| Formula | Space group | Method | Result |
|---|---|---|---|
| Zr8N7 | Fm-3m | r²SCAN | modulus of rigidity 124 GPa; Young's modulus (Y) 318 GPa |
| SrAuGe2 | Cmcm | r²SCAN | modulus of rigidity 20.2 GPa; Young's modulus (Y) 55.1 GPa; Poisson's coefficient ν 0.36; density 7.77 g cm⁻³; B 64.1 GPa; AU 2.1 |
| monoclinic Tl3Sr2USe6 | C2/m | r2SCAN+rVV10 | modulus of rigidity 19.6 GPa; Young's modulus (Y) 49.8 GPa; Poisson's coefficient ν 0.27; density 6.76 g cm⁻³; B 36.3 GPa; AU 0.93 |
| tetragonal Zr5Zn3 | P4/mmm | r²SCAN | modulus of rigidity 43.4 GPa; Young's modulus (Y) 115 GPa; Poisson's coefficient ν 0.32; density 6.81 g cm⁻³; B 106 GPa; AU 1.9 |